DFT results

Ti$_{2}$ZrMg$_{3}$N$_{6}$ [C2/m, monoclinic]
functional: r²SCAN shifted to the HSE06 gap
computed offset of the absorption onset above the band gap: 1.23 eV
photon energy at which the direct absorption coefficient reaches 10 μm⁻¹: 2.92 eV
α$_{direct}$ at λ = 589 nm: 0.00 per μm
ideal PCE at 0.5 μm absorber thickness (direct transitions only): 4.9 %